Computed values

Task: estimate the r2SCAN result for Ba<sub>4</sub>PdAu<sub>3</sub> (space group Pmm2).
Answer: Ba-5d N(E<sub>F</sub>) per eV per Ba atom 0.87, Pd-4d N(E<sub>F</sub>) per eV per Pd atom 0.097 and Au-5d N(E<sub>F</sub>) per eV per Au atom 0.039

Q: What does r2SCAN give for NbGa2 (space group Pnma)?
A: The Nb-4d N(E<sub>F</sub>) per eV per Nb atom is 0.77, the Ga-4s N(E<sub>F</sub>) per eV per Ga atom is 0.010 and the Ga-4p N(E<sub>F</sub>) per eV per Ga atom is 0.082.

Q: What does r2SCAN give for NiRhB (space group Fdd2)?
A: The Ni-3d N(E<sub>F</sub>) per eV per Ni atom is 0.82, the Rh-4d N(E<sub>F</sub>) per eV per Rh atom is 0.49 and the B-2p N(E<sub>F</sub>) per eV per B atom is 0.085.

Q: What does r2SCAN give for Dy3Ag4Sn4 (space group Immm)?
A: The Dy-5d N(E<sub>F</sub>) per eV per Dy atom is 0.39, the Ag-4d N(E<sub>F</sub>) per eV per Ag atom is 0.040, the Sn-5s N(E<sub>F</sub>) per eV per Sn atom is 0.013 and the Sn-5p N(E<sub>F</sub>) per eV per Sn atom is 0.17.

Q: What does r2SCAN give for GdNi<sub>9</sub>In<sub>2</sub> (space group P4/mbm)?
A: The Gd-5d N(E<sub>F</sub>) per eV per Gd atom is 0.31, the Gd-4f N(E<sub>F</sub>) per eV per Gd atom is 0.034, the Ni-3d N(E<sub>F</sub>) per eV per Ni atom is 0.81, the In-5s N(E<sub>F</sub>) per eV per In atom is 0.061 and the In-5p N(E<sub>F</sub>) per eV per In atom is 0.25.

Task: estimate the r2SCAN result for Sr<sub>5</sub>Ge<sub>4</sub> (space group Pnma).
Answer: Sr-4d N(E<sub>F</sub>) per eV per Sr atom 0.35, Ge-4s N(E<sub>F</sub>) per eV per Ge atom 0.004 and Ge-4p N(E<sub>F</sub>) per eV per Ge atom 0.64

Q: What does r2SCAN give for ScRuRhIn (space group Pmmm)?
A: The Sc-3d N(E<sub>F</sub>) per eV per Sc atom is 0.23, the Ru-4d N(E<sub>F</sub>) per eV per Ru atom is 0.60, the Rh-4d N(E<sub>F</sub>) per eV per Rh atom is 0.56, the In-5s N(E<sub>F</sub>) per eV per In atom is 0.019 and the In-5p N(E<sub>F</sub>) per eV per In atom is 0.21.

Task: estimate the r2SCAN result for U2VS6 (space group P21/c).
Answer: U-6d N(E<sub>F</sub>) per eV per U atom 0.051, U-5f N(E<sub>F</sub>) per eV per U atom 1.25, V-3d N(E<sub>F</sub>) per eV per V atom 0.96 and S-3p N(E<sub>F</sub>) per eV per S atom 0.11

Q: What does r2SCAN give for Zn<sub>7</sub>Ga<sub>6</sub> (space group R-3m)?
A: The Zn-3d N(E<sub>F</sub>) per eV per Zn atom is 0.011, the Ga-4s N(E<sub>F</sub>) per eV per Ga atom is 0.12 and the Ga-4p N(E<sub>F</sub>) per eV per Ga atom is 0.33.

Task: estimate the r2SCAN result for Pd<sub>6</sub>Cu<sub>5</sub>Au (space group Cmmm).
Answer: Pd-4d N(E<sub>F</sub>) per eV per Pd atom 0.54, Cu-3d N(E<sub>F</sub>) per eV per Cu atom 0.40 and Au-5d N(E<sub>F</sub>) per eV per Au atom 0.40

Task: estimate the r2SCAN+rVV10 result for Mn<sub>4</sub>SnTe<sub>8</sub> (space group R-3m).
Answer: Mn-3d N(E<sub>F</sub>) per eV per Mn atom 0.20, Sn-5s N(E<sub>F</sub>) per eV per Sn atom 0.11, Sn-5p N(E<sub>F</sub>) per eV per Sn atom 0.14, Te-5s N(E<sub>F</sub>) per eV per Te atom 0.011 and Te-5p N(E<sub>F</sub>) per eV per Te atom 0.49

Q: What does r2SCAN give for LiTh<sub>2</sub>Si<sub>2</sub> (space group P4/mbm)?
A: The Th-6d N(E<sub>F</sub>) per eV per Th atom is 0.30, the Th-5f N(E<sub>F</sub>) per eV per Th atom is 0.11 and the Si-3p N(E<sub>F</sub>) per eV per Si atom is 0.064.

Task: estimate the r2SCAN result for Ca5Zn (space group P4/mmm).
Answer: Ca-3d N(E<sub>F</sub>) per eV per Ca atom 0.91 and Zn-3d N(E<sub>F</sub>) per eV per Zn atom 0.007

Q: What does r2SCAN give for V<sub>6</sub>RuSi (space group Pm-3)?
A: The V-3d N(E<sub>F</sub>) per eV per V atom is 0.83, the Ru-4d N(E<sub>F</sub>) per eV per Ru atom is 0.27 and the Si-3p N(E<sub>F</sub>) per eV per Si atom is 0.097.

Task: estimate the r2SCAN result for Ca<sub>2</sub>PtCu<sub>3</sub>Sn<sub>4</sub> (space group P-4m2).
Answer: Ca-3d N(E<sub>F</sub>) per eV per Ca atom 0.36, Pt-5d N(E<sub>F</sub>) per eV per Pt atom 0.37, Cu-3d N(E<sub>F</sub>) per eV per Cu atom 0.11, Sn-5s N(E<sub>F</sub>) per eV per Sn atom 0.074 and Sn-5p N(E<sub>F</sub>) per eV per Sn atom 0.49

Task: estimate the r2SCAN result for Y<sub>6</sub>GaSi<sub>2</sub> (space group Immm).
Answer: Y-4d N(E<sub>F</sub>) per eV per Y atom 0.80, Ga-4s N(E<sub>F</sub>) per eV per Ga atom 0.019, Ga-4p N(E<sub>F</sub>) per eV per Ga atom 0.15 and Si-3p N(E<sub>F</sub>) per eV per Si atom 0.14